Calculated properties

MgAlB4 in P6/mmm, 2 + 2 superlattice
functional: r2SCAN meta-GGA
remark: doubtful
phonon-limited resistivity along the c axis at 300 K: 5.700 μΩ-cm